{"formula": "Mn8Ga4CN3", "sg": "P-3m1", "xc": "r²SCAN", "remark": "metallic, and in good metals electrons carry most of the heat", "bulk/shear modulus ratio": 1.32, "longitudinal speed of sound [km/s]": 5.25, "transverse elastic wave velocity vt [km/s]": 3.22, "mean sound speed [km/s]": 3.56, "Debye temperature TD [K]": 465, "minimum lattice thermal conductivity κ_min [W/(m·K)]": 1.3}
{"formula": "lanthanum aluminate (LaAlO₃)", "sg": "Cmcm, No. 63", "xc": "r²SCAN", "electron occupation of the 5d subshell per lanthanum atom": 1.1, "band center ε_5d − E_VBM of occupied La states [eV]": -1.89, "electron occupation of the 4f subshell per lanthanum atom": 0.2, "band center ε_4f − E_VBM of occupied La states [eV]": -0.91, "electron occupation of the 3p subshell per aluminum atom": 0.6, "band center ε_3p − E_VBM of occupied Al states [eV]": -2.62}
{"formula": "LiFePb2O6", "case": "(010) film, about 8 Å thick (on the ordered crystal's own axes), with Zr for the outermost Pb", "xc": "HSE", "remark": "doubtful: the run may have ended in a false, metastable or unconverged electronic or spin state", "magnetic moment per atom [μB/atom]": 0.30}
{"formula": "ZnAgCu₂", "sg": "P4mm, No. 99", "xc": "WC", "N(E) within ~0.2 eV of EF [states/eV per atom]": 0.293, "Fermi-surface average of vF [10⁵ m/s]": 10.50}
{"formula": "Sn₄Cu₄Ti₃", "sg": "I4̄2m, No. 121", "xc": "r²SCAN", "V/N [Å^3/atom]": 19.4}
{"formula": "TiNb2Si2C5", "sg": "P3m1", "xc": "HSEsol", "remark": "without LO-TO splitting", "maximum zone-center phonon frequency (no LO-TO splitting) [cm^-1]": 818}
{"formula": "Pt₄Rh₃Ru", "sg": "C2/m, No. 12", "xc": "r²SCAN", "shear modulus G [GPa]": 120, "elastic modulus [GPa]": 316, "ν": 0.31, "density [g/cm3]": 17.1, "bulk modulus (K) [GPa]": 284, "universal elastic anisotropy (AU)": 0.27}
{"formula": "Ga₂V₆C", "sg": "I4/mmm, No. 139", "case": "(001) surface plane, top layer V₄C, then V and, on the other side, top layer V, then 2 Ga", "xc": "r²SCAN", "average surface formation energy [J/m2]": 2.36, "average of the principal surface stresses (mean of both faces, tension positive) [N/m]": 2.3}